DFT results

Within DFT-r2SCAN, PSiW₂ (space group P4mm) is found to have an imaginary dielectric function ε2 (interband only) at 3 eV of 17 and an imaginary dielectric function ε2 (interband only) at 5 eV of 18.
IrRhSc₂ (space group P4/mmm) was studied in DFT-r2SCAN, where its imaginary dielectric function ε2 (interband only) at 3 eV equals 6.2 and its imaginary dielectric function ε2 (interband only) at 5 eV equals 18.
AlAu₂ (space group Pnma) was studied in DFT-r2SCAN, where its imaginary dielectric function ε2 (interband only) at 0.5 eV equals 53, its imaginary dielectric function ε2 (interband only) at 0.75 eV equals 30, its imaginary dielectric function ε2 (interband only) at 1 eV equals 30, its imaginary dielectric function ε2 (interband only) at 1.25 eV equals 36, its imaginary dielectric function ε2 (interband only) at 1.5 eV equals 38 and its imaginary dielectric function ε2 (interband only) at 2 eV equals 25.
Within DFT-r2SCAN, Pr₃Tl₅ (space group Cmcm) is found to have an imaginary dielectric function ε2 (interband only) at 0.5 eV of 58, an imaginary dielectric function ε2 (interband only) at 0.75 eV of 45, an imaginary dielectric function ε2 (interband only) at 1 eV of 41, an imaginary dielectric function ε2 (interband only) at 1.25 eV of 31, an imaginary dielectric function ε2 (interband only) at 1.5 eV of 27 and an imaginary dielectric function ε2 (interband only) at 2 eV of 21.
Nb2PtSe4S2 (space group C2/m) was studied in r2SCAN+rVV10, where its imaginary dielectric function ε2 (interband only) at 0.5 eV equals 7.0, its imaginary dielectric function ε2 (interband only) at 0.75 eV equals 4.0, its imaginary dielectric function ε2 (interband only) at 1 eV equals 3.1, its imaginary dielectric function ε2 (interband only) at 1.25 eV equals 4.3, its imaginary dielectric function ε2 (interband only) at 1.5 eV equals 4.8 and its imaginary dielectric function ε2 (interband only) at 2 eV equals 7.1.
Within DFT-r2SCAN, Ag₄Ga₄Y₃ (space group Immm) is found to have an imaginary dielectric function ε2 (interband only) at 0.5 eV of 69, an imaginary dielectric function ε2 (interband only) at 0.75 eV of 47, an imaginary dielectric function ε2 (interband only) at 1 eV of 32, an imaginary dielectric function ε2 (interband only) at 1.25 eV of 24, an imaginary dielectric function ε2 (interband only) at 1.5 eV of 17 and an imaginary dielectric function ε2 (interband only) at 2 eV of 11.
Within DFT-r2SCAN, CTi₂Zn (space group R3̄m) is found to have an imaginary dielectric function ε2 (interband only) at 0.5 eV of 23, an imaginary dielectric function ε2 (interband only) at 0.75 eV of 29, an imaginary dielectric function ε2 (interband only) at 1 eV of 32, an imaginary dielectric function ε2 (interband only) at 1.25 eV of 42, an imaginary dielectric function ε2 (interband only) at 1.5 eV of 22 and an imaginary dielectric function ε2 (interband only) at 2 eV of 15.
Within DFT-r2SCAN, Pt₃RuSi₄Th₂ (space group P4̄m2) is found to have an imaginary dielectric function ε2 (interband only) at 0.5 eV of 39, an imaginary dielectric function ε2 (interband only) at 0.75 eV of 17, an imaginary dielectric function ε2 (interband only) at 1 eV of 13, an imaginary dielectric function ε2 (interband only) at 1.25 eV of 18, an imaginary dielectric function ε2 (interband only) at 1.5 eV of 18 and an imaginary dielectric function ε2 (interband only) at 2 eV of 21.
Ir₆NiRu₂ (space group C2/m) was studied in DFT-r2SCAN, where its imaginary dielectric function ε2 (interband only) at 0.5 eV equals 299, its imaginary dielectric function ε2 (interband only) at 0.75 eV equals 171, its imaginary dielectric function ε2 (interband only) at 1 eV equals 96, its imaginary dielectric function ε2 (interband only) at 1.25 eV equals 66, its imaginary dielectric function ε2 (interband only) at 1.5 eV equals 53 and its imaginary dielectric function ε2 (interband only) at 2 eV equals 39.
Zr6IrZn5 (space group Cmmm) was studied in DFT-r2SCAN, where its imaginary dielectric function ε2 (interband only) at 3 eV equals 13 and its imaginary dielectric function ε2 (interband only) at 5 eV equals 9.1.
Within DFT-r2SCAN, Ce₆Mg₂₃P (space group Fm3̄m) is found to have an imaginary dielectric function ε2 (interband only) at 3 eV of 11 and an imaginary dielectric function ε2 (interband only) at 5 eV of 3.2.
Ge₄Pd₄Zr₃ (space group Immm) was studied in DFT-r2SCAN, where its imaginary dielectric function ε2 (interband only) at 3 eV equals 15 and its imaginary dielectric function ε2 (interband only) at 5 eV equals 9.2.